Calculated properties

Within PBEsol on HSE06 bands, CB electrons in sinoite (Si2ON2) is found to have a multivalley density of states effective mass (300 K) of 0.46 m0, a band-edge effective density of states at room temperature of 0.79 ×10¹⁹ per cm³, a S (model, 1e18 cm⁻³, 300 K) of -340 uV/K, a highest model-predicted power factor (PF) at room temperature of 9.2 μW/(cm K²), a high-frequency dielectric constant ε∞ of 3.10 and an εs of 5.9. CB electrons in GeS2 (I-42d, tetragonal) was studied in PBEsol on HSE06 bands + SOC, where its multivalley density of states effective mass (300 K) equals 2.2 m0, its band-edge effective density of states at room temperature equals 8.1 ×10¹⁹ per cm³, its S (model, 1e18 cm⁻³, 300 K) equals -530 uV/K, its highest model-predicted power factor (PF) at room temperature equals 4.5 μW/(cm K²), its high-frequency dielectric constant ε∞ equals 5.10 and its εs equals 8.2.